- LaMnRuP$_{2}$ (C2, No. 5): HSE06 (remark: doubtful: it includes the strain energy of another functional's geometry) ΔE vs. I$\bar{4}$m2 order -19.98 meV per atom